DFT results

Crystal, Space group, Theory, avg. Bader charge (Li) [e], avg. Bader charge (Si) [e], avg. Bader charge (F) [e]
lithium silicofluoride (Li2SiF6), P321, r2SCAN, 0.93, 3.42, -0.88